| Compound | Space group | Case | Method | Remark | Result |
|---|---|---|---|---|---|
| cristobalite-like GeSe2 | I-42d | - | r²SCAN and r²SCAN+rVV10 | - | static dielectric constant κ 9.8 |
| CaFeTi(PO4)3 | R3c | - | r²SCAN+U | - | elastic shear modulus 60.1 GPa; Young's modulus E 157 GPa; Poisson's ratio σ 0.31; calculated density 3.08 g/cm^3; B 135 GPa; universal anisotropic index 0.03 |
| PdPt2Cu | P4/mmm | - | r2SCAN | - | palladium 4d density of states at the Fermi energy per eV per palladium atom 1.64; platinum 5d density of states at the Fermi energy per eV per platinum atom 1.49; copper 3d density of states at the Fermi energy per eV per copper atom 0.58 |
| CsKCo2Cl8 | P-1 | - | r²SCAN+U+rVV10 | - | energy separation to the next valence band of the same spin 0.01 eV |
| ZrNb2Fe5 | P6_3mc | - | r2SCAN | - | mean atomic volume 14.5 A^3/atom |
| Rh4Pt | Immm | - | r2SCAN | - | volume-normalized absorption cross section of a small nanosphere in water (400–700 nm) 6.8 μm²/μm³; volume-normalized absorption cross section of a small nanosphere in water (700–1350 nm) 1.4 μm²/μm³ |
| BiSbS3 | Pnma | - | r²SCAN+SOC | The undoped crystal's own electrons and holes change the coefficient by 10 μV/K or more up to 10¹⁸ per cm³ at 900 K, and the second set's often at heavier doping and lower temperature too. Those values hang on the gap, and on giving electrons and holes the same relaxation time. r2SCAN usually makes a gap too narrow. HSE06 gives these bands a gap of 1.39 eV | intrinsic electron or hole concentration at 600 K 6.2e+15 per cm³; intrinsic electron or hole concentration at 900 K 3.8e+17 per cm³ |
| MoSeTe/WSSe bilayer | - | - | r²SCAN+rVV10 with HSE06 band edges | this method failed a lab check: barrier for holes | valence band offset ΔE_v (positive if lower in the top layer) -0.202 eV |
| TiFeRuGe | F-43m | - | r2SCAN | - | second-order elastic constant C11 414 GPa; second-order elastic constant C12 149 GPa; second-order elastic constant C44 127 GPa |
| TaNbW6 | P4/mmm | - | r2SCAN | - | computed bandgap 0.00 eV |
| SrIn2S4 | Fddd | strontium-on-indium antisite defect (Sr_In), 32h site at (0.09, 0, 0.95) | r²SCAN+rVV10 with HSE06 band edges | further charges may be stable | (0/−) thermodynamic transition level above the valence band edge 1.02 eV; (0/−) thermodynamic transition level below the conduction band edge 2.20 eV |
| Pd6PtGa | P4/mmm | - | r2SCAN | metallic, and in good metals electrons carry most of the heat | B/G 4.08; P-wave velocity V_P 4.48 km/s; shear sound velocity 1.93 km/s; mean acoustic wave velocity 2.18 km/s; T_D 264 K; minimum lattice thermal conductivity 0.77 W/m·K |